{"compound": "WMoReS6", "space_group": "Cm", "method": "r2SCAN+D3(BJ)", "volume of the unit cell (18 atoms) [Å³]": 321.4}
{"compound": "diamond-cubic germanium", "space_group": "Fd-3m", "method": "r²SCAN", "unit cell volume (8 atoms) [Å³]": 183.2, "volume per atom [Å³]": 22.91}
{"compound": "β-elemental tin", "space_group": "I41/amd", "method": "GFN1-xTB (tight binding)", "unit cell volume (4 atoms) [Å³]": 88.92, "volume per atom [Å³]": 22.23}
{"compound": "monoclinic Sc2Zr2Se3S3", "space_group": "Pm", "method": "SevenNet-0 (machine-learned potential)", "unit cell volume [Å³]": 236.1, "number of formula units Z": 1}
{"compound": "MgGeAs2", "space_group": "I-42d", "method": "GGA-PBEsol", "unit cell volume (16 atoms) [Å³]": 393.7, "volume per atom [Å³]": 24.61}
{"compound": "rhombohedral Bi3Se2", "space_group": "R-3m", "method": "r2SCAN+rVV10", "volume of the unit cell (hexagonal axes, Z = 3) [Å³]": 449.8}
{"compound": "hexagonal MnPtP", "space_group": "P-62m", "method": "GGA-PBE", "unit cell volume [Å³]": 128.9, "number of formula units Z": 3}
{"compound": "hexagonal La3TiBi5", "space_group": "P63/mcm", "method": "r²SCAN", "volume of the conventional unit cell [Å³]": 542.0, "number of formula units Z": 2}
{"compound": "ZB gallium monoarsenide", "method": "GGA-PBEsol", "unit cell volume [Å³]": 181.4, "number of atoms in the cell": 8}
{"compound": "cubic LiMn2S4", "space_group": "Fd-3m", "method": "GGA-PBE", "conventional cell volume [Å³]": 953.5, "number of atoms in the cell": 56}
{"compound": "Pt2SiGe", "space_group": "Pmc21", "method": "r2SCAN+SOC", "volume of the conventional unit cell [Å³]": 126.0, "number of formula units Z": 2, "volume per atom [Å³]": 15.74}
{"compound": "MgNb2S6", "space_group": "C2/m", "method": "GGA-PBEsol", "unit-cell volume [Å³]": 449.9, "number of atoms in the cell": 18}
{"compound": "orthorhombic Fe9Al2Ga", "space_group": "Immm", "method": "PET-OMat-S (machine-learned potential)", "volume of the conventional unit cell (24 atoms) [Å³]": 282.8}
{"compound": "orthorhombic GaOsO4", "space_group": "Cmmm", "method": "r²SCAN", "unit cell volume [Å³]": 124.4, "number of formula units Z": 2}
{"compound": "trigonal In2Ga6Te3Se5", "space_group": "P3m1", "method": "vdW-DF-cx", "unit-cell volume [Å³]": 456.8, "number of formula units Z": 1}
{"compound": "monoclinic CuF2", "space_group": "P21/c", "method": "GGA-PBEsol", "unit-cell volume [Å³]": 69.18, "number of atoms in the cell": 6}